{"compound": "C4H2N5NaO", "space_group": "#14", "method": "r²SCAN+rVV10", "mean Bader basin volume (Na) [Å³]": 8.7, "mean Bader basin volume (C) [Å³]": 9.2, "mean Bader basin volume (O) [Å³]": 20.4, "mean Bader basin volume (N) [Å³]": 17.5, "mean Bader basin volume (H) [Å³]": 2.0}
{"compound": "Ni5PtZn2", "space_group": "#65", "method": "r²SCAN", "mean Bader basin volume (Ni) [Å³]": 11.2, "mean Bader basin volume (Pt) [Å³]": 17.3, "mean Bader basin volume (Zn) [Å³]": 10.3}
{"compound": "Rb2KInSb2", "space_group": "#72", "method": "r²SCAN+rVV10", "mean Bader basin volume (Rb) [Å³]": 34.2, "mean Bader basin volume (K) [Å³]": 23.4, "mean Bader basin volume (In) [Å³]": 26.1, "mean Bader basin volume (Sb) [Å³]": 59.7}
{"compound": "SrCaYBiO6", "space_group": "#118", "method": "r²SCAN", "mean Bader basin volume (Sr) [Å³]": 17.4, "mean Bader basin volume (Ca) [Å³]": 13.4, "mean Bader basin volume (Y) [Å³]": 11.8, "mean Bader basin volume (Bi) [Å³]": 12.0, "mean Bader basin volume (O) [Å³]": 15.1}
{"compound": "AgCdInCl6", "space_group": "#163", "method": "r²SCAN+rVV10", "mean Bader basin volume (Ag) [Å³]": 19.6, "mean Bader basin volume (Cd) [Å³]": 15.7, "mean Bader basin volume (In) [Å³]": 13.6, "mean Bader basin volume (Cl) [Å³]": 28.4}
{"compound": "K6AlBi3", "space_group": "#11", "method": "r²SCAN+rVV10", "mean Bader basin volume (K) [Å³]": 25.4, "mean Bader basin volume (Al) [Å³]": 19.4, "mean Bader basin volume (Bi) [Å³]": 69.2}
{"compound": "Ta2PtS7", "space_group": "C2/m", "method": "r²SCAN+rVV10", "mean Bader basin volume (Pt) [Å³]": 16.4, "mean Bader basin volume (Ta) [Å³]": 11.4, "mean Bader basin volume (S) [Å³]": 22.5}
{"compound": "TiRh6Zn5", "space_group": "#65", "method": "r²SCAN", "mean Bader basin volume (Ti) [Å³]": 8.7, "mean Bader basin volume (Rh) [Å³]": 16.6, "mean Bader basin volume (Zn) [Å³]": 10.6}
{"compound": "SrY8", "space_group": "Fmmm", "method": "r²SCAN", "mean Bader basin volume (Sr) [Å³]": 24.5, "mean Bader basin volume (Y) [Å³]": 35.7}
{"compound": "NiGeAs4", "space_group": "#14", "method": "r²SCAN", "mean Bader basin volume (Ni) [Å³]": 11.9, "mean Bader basin volume (Ge) [Å³]": 15.7, "mean Bader basin volume (As) [Å³]": 20.1}
{"compound": "Mo5C2", "space_group": "#15", "method": "r²SCAN", "mean Bader basin volume (Mo) [Å³]": 14.4, "mean Bader basin volume (C) [Å³]": 9.2}
{"compound": "La2MnO5", "space_group": "#14", "method": "r²SCAN+U", "mean Bader basin volume (La) [Å³]": 17.4, "mean Bader basin volume (Mn) [Å³]": 6.6, "mean Bader basin volume (O) [Å³]": 11.8}